| crystal | space group | system | theory | outer atoms move out from slab middle (Ti) [Å] | outer atoms move out from slab middle (Ta) [Å] | outer atoms move out from slab middle (Al) [Å] |
|---|---|---|---|---|---|---|
| Ti3TaAl2 | P-3m1 | (11-20) surface, ending in Ti3TaAl2 over Ti3TaAl2 | r2SCAN | -0.08 | -0.18 | 0.09 |